DFT results

- barium zirconium oxide Ba2Zr6O13 [C2/m], (001) facet, Zr termination above O and O: r2SCAN tensile surface stress averaged over directions 1.8 N/m
- strontium gadolinium silver sulfide SrGdAgS3 [C2/m]: r2SCAN mean Bader basin volume (Ag) 20.7 Å³, mean Bader basin volume (Sr) 19.0 Å³, mean Bader basin volume (Gd) 16.5 Å³, mean Bader basin volume (S) 28.5 Å³